Computed values

| Formula | Space group | Functional | Result |
|---|---|---|---|
| C2NZr3 | Immm | DFT (PBE) | volume of the conventional unit cell 153.2 Å³; number of formula units Z 2 |
| cubic perovskite AgNbO3 | - | SevenNet-l3i5 (machine-learned potential) | cell volume V 65.03 Å³; number of atoms in the cell 5 |
| Ag7Mn | I4/mmm | DFT (PBEsol) | volume of the conventional unit cell (Z = 2) 263.1 Å³ |
| Cu2CoS3 | Pmmn | DFT (PBEsol) | unit cell volume 209.7 Å³; number of atoms in the cell 12 |